We ran RPBE on the TiNiP(210) surface [Pnma] and found that its RPBE energy barrier for dissociative chemisorption of NH3(g) is 0.24 eV, its dissociation barrier of adsorbed NH3 (RPBE) is 1.12 eV, its NH3 dissociation TS energy (RPBE) is 0.24 eV, its RPBE E_ads(NH3, molecular) is -0.88 eV and its RPBE dissociative adsorption energy of NH3 (adjacent fragments) is -0.92 eV.